Simulation summary

compound & space group & theory & result \\
\hline
ScRu$_{2}$Al$_{2}$ & P4/mbm & r2SCAN & electric field gradient V$_{zz}$ at Sc 2.70 ×10²¹ V/m²; asymmetry parameter of the electric field gradient at Sc 0.00; magnitude of the Sc quadrupole coupling constant 14.4 MHz; highest-frequency Sc NQR line 3.08 MHz; electric field gradient V$_{zz}$ at Ru -11.0 ×10²¹ V/m²; asymmetry parameter of the electric field gradient at Ru 0.00 \\
Zr$_{5}$Au$_{3}$B & P6$_{3}$/mcm & r2SCAN & electric field gradient V$_{zz}$ at B 0.91 ×10²¹ V/m²; asymmetry parameter of the electric field gradient at B 0.00; magnitude of the B quadrupole coupling constant 0.893 MHz; highest-frequency B NQR line 0.446 MHz \\
LaMgAg$_{4}$ & F-43m & r2SCAN & electric field gradient V$_{zz}$ at La 0.00 ×10²¹ V/m²; electric field gradient V$_{zz}$ at Mg 0.00 ×10²¹ V/m²; electric field gradient V$_{zz}$ at Ag -7.28 ×10²¹ V/m²; asymmetry parameter of the electric field gradient at Ag 0.00 \\
Zr$_{3}$N$_{2}$ & P-3m1 & r2SCAN & electric field gradient V$_{zz}$ at N -0.09 ×10²¹ V/m²; asymmetry parameter of the electric field gradient at N 0.00; magnitude of the N quadrupole coupling constant 0.045 MHz; highest-frequency N NQR line 0.034 MHz \\
Fr$_{2}$HfTe$_{3}$O$_{12}$ & R-3m & r2SCAN & electric field gradient V$_{zz}$ at Fr -3.32 ×10²¹ V/m²; asymmetry parameter of the electric field gradient at Fr 0.00; electric field gradient V$_{zz}$ at Hf -15.5 ×10²¹ V/m²; asymmetry parameter of the electric field gradient at Hf 0.00; magnitude of the Hf quadrupole coupling constant 1263 MHz; highest-frequency Hf NQR line 271 MHz \\
MgAg$_{3}$Zn$_{4}$ & Immm & r2SCAN & electric field gradient V$_{zz}$ at Mg -0.54 ×10²¹ V/m²; asymmetry parameter of the electric field gradient at Mg 0.95; magnitude of the Mg quadrupole coupling constant 2.62 MHz; highest-frequency Mg NQR line 0.698 MHz \\
MgAg3Ga & P21/c & r2SCAN & electric field gradient V$_{zz}$ at Mg 0.49 ×10²¹ V/m²; asymmetry parameter of the electric field gradient at Mg 0.54; magnitude of the Mg quadrupole coupling constant 2.38 MHz; highest-frequency Mg NQR line 0.680 MHz; electric field gradient V$_{zz}$ at Ga -1.82 ×10²¹ V/m²; asymmetry parameter of the electric field gradient at Ga 0.93 \\
DyFeC$_{2}$ & Amm2 & r2SCAN & electric field gradient V$_{zz}$ at Fe -4.60 ×10²¹ V/m²; asymmetry parameter of the electric field gradient at Fe 0.11; electric field gradient V$_{zz}$ at C 2.03 ×10²¹ V/m²; asymmetry parameter of the electric field gradient at C 0.60 \\
Ti2PtCu & I4/mmm & r2SCAN & electric field gradient V$_{zz}$ at Ti 0.70 ×10²¹ V/m²; asymmetry parameter of the electric field gradient at Ti 0.00; magnitude of the Ti quadrupole coupling constant 4.21 MHz; highest-frequency Ti NQR line 0.901 MHz; electric field gradient V$_{zz}$ at Cu -1.09 ×10²¹ V/m²; asymmetry parameter of the electric field gradient at Cu 0.00 \\
mercury(I) tungstate & C2/c & r2SCAN & electric field gradient V$_{zz}$ at W 16.9 ×10²¹ V/m² \\
Y$_{2}$ZnGa$_{8}$ & P4/mmm & r2SCAN & electric field gradient V$_{zz}$ at Y -0.94 ×10²¹ V/m²; asymmetry parameter of the electric field gradient at Y 0.00; electric field gradient V$_{zz}$ at Zn 0.05 ×10²¹ V/m²; asymmetry parameter of the electric field gradient at Zn 0.00; magnitude of the Zn quadrupole coupling constant 0.159 MHz; highest-frequency Zn NQR line 0.048 MHz \\
SrMg$_{7}$Zn$_{5}$ & Imm2 & r2SCAN & electric field gradient V$_{zz}$ at Sr -1.20 ×10²¹ V/m²; asymmetry parameter of the electric field gradient at Sr 0.23; magnitude of the Sr quadrupole coupling constant 8.85 MHz; highest-frequency Sr NQR line 1.47 MHz \\
YMgInCl$_{6}$ & P-31c & r2SCAN+rVV10 & electric field gradient V$_{zz}$ at Y 1.20 ×10²¹ V/m²; asymmetry parameter of the electric field gradient at Y 0.00; electric field gradient V$_{zz}$ at Mg -0.109 ×10²¹ V/m²; asymmetry parameter of the electric field gradient at Mg 0.00; magnitude of the Mg quadrupole coupling constant 0.525 MHz; highest-frequency Mg NQR line 0.157 MHz \\
Ag$_{2}$SbSeS$_{2}$ & Cmc2$_{1}$ & r2SCAN+rVV10 & electric field gradient V$_{zz}$ at Se 34.0 ×10²¹ V/m²; asymmetry parameter of the electric field gradient at Se 0.37; electric field gradient V$_{zz}$ at S 13.0 ×10²¹ V/m²; asymmetry parameter of the electric field gradient at S 0.43; magnitude of the S quadrupole coupling constant 21.8 MHz; highest-frequency S NQR line 11.2 MHz \\
RhPt$_{6}$Au & C2/m & r2SCAN & electric field gradient V$_{zz}$ at Rh -0.76 ×10²¹ V/m² \\
Nb$_{5}$W$_{4}$ & I4/mmm & r2SCAN & electric field gradient V$_{zz}$ at W 4.69 ×10²¹ V/m²; asymmetry parameter of the electric field gradient at W 0.81 \\
C$_{30}$H$_{36}$N$_{2}$O$_{2}$ & P-1 & r2SCAN+rVV10 & electric field gradient V$_{zz}$ at O -15.3 ×10²¹ V/m²; asymmetry parameter of the electric field gradient at O 0.31; magnitude of the O quadrupole coupling constant 9.47 MHz; highest-frequency O NQR line 2.79 MHz; electric field gradient V$_{zz}$ at N -6.95 ×10²¹ V/m²; asymmetry parameter of the electric field gradient at N 0.29 \\
TlAgBaF$_{6}$ & P312 & r2SCAN & electric field gradient V$_{zz}$ at Tl 3.35 ×10²¹ V/m²; asymmetry parameter of the electric field gradient at Tl 0.00; electric field gradient V$_{zz}$ at Ag 2.98 ×10²¹ V/m²; asymmetry parameter of the electric field gradient at Ag 0.00; electric field gradient V$_{zz}$ at Ba -1.25 ×10²¹ V/m²; asymmetry parameter of the electric field gradient at Ba 0.00 \\
POCl$_{3}$ & Pnma & r2SCAN+rVV10 & electric field gradient V$_{zz}$ at P -6.61 ×10²¹ V/m²; asymmetry parameter of the electric field gradient at P 0.01; electric field gradient V$_{zz}$ at O 7.50 ×10²¹ V/m²; asymmetry parameter of the electric field gradient at O 0.03; magnitude of the O quadrupole coupling constant 4.64 MHz; highest-frequency O NQR line 1.39 MHz \\
CaCrP$_{4}$O$_{12}$ & C2/c & r2SCAN+U & electric field gradient V$_{zz}$ at Ca 1.26 ×10²¹ V/m²; asymmetry parameter of the electric field gradient at Ca 0.29; magnitude of the Ca quadrupole coupling constant 1.24 MHz; highest-frequency Ca NQR line 0.263 MHz; electric field gradient V$_{zz}$ at Cr -6.28 ×10²¹ V/m²; asymmetry parameter of the electric field gradient at Cr 0.07 \\
CuSBr & P-3m1 & r2SCAN+rVV10 & electric field gradient V$_{zz}$ at Cu -0.41 ×10²¹ V/m²; asymmetry parameter of the electric field gradient at Cu 0.02; magnitude of the Cu quadrupole coupling constant 2.20 MHz; highest-frequency Cu NQR line 1.10 MHz; electric field gradient V$_{zz}$ at S 15.1 ×10²¹ V/m²; asymmetry parameter of the electric field gradient at S 0.00 \\
Tl$_{3}$NbSe$_{3}$S & R3m & r2SCAN+rVV10 & electric field gradient V$_{zz}$ at Se -4.80 ×10²¹ V/m²; asymmetry parameter of the electric field gradient at Se 0.27; electric field gradient V$_{zz}$ at S -2.98 ×10²¹ V/m²; asymmetry parameter of the electric field gradient at S 0.00; magnitude of the S quadrupole coupling constant 5.00 MHz; highest-frequency S NQR line 2.50 MHz \\
Na5Dy4Si4O16F & I-4 & r2SCAN & electric field gradient V$_{zz}$ at Si 1.24 ×10²¹ V/m²; asymmetry parameter of the electric field gradient at Si 0.27; electric field gradient V$_{zz}$ at F -4.18 ×10²¹ V/m²; asymmetry parameter of the electric field gradient at F 0.00 \\
C$_{15}$H$_{17}$NO$_{2}$ & P2$_{1}$ & r2SCAN+rVV10 & electric field gradient V$_{zz}$ at N -7.44 ×10²¹ V/m²; asymmetry parameter of the electric field gradient at N 0.13; magnitude of the N quadrupole coupling constant 3.68 MHz; highest-frequency N NQR line 2.88 MHz \\